First-principles data

* HfNbCoGe₂ (space group C2/m, monoclinic): GGA-PBEsol unit cell volume 307.6 Å³, number of formula units Z 4
* RhNiP (space group F-43m, cubic): r²SCAN unit cell volume 154.5 Å³, number of formula units Z 4
* Pt₂GeSi (space group Pmn2₁, orthorhombic): GGA-PBEsol volume of the conventional unit cell 124.2 Å³, number of formula units Z 2
* YNiHgGe₂ (space group I-4m2, tetragonal): optB86b-vdW volume of the unit cell 188.6 Å³, number of atoms in the cell 10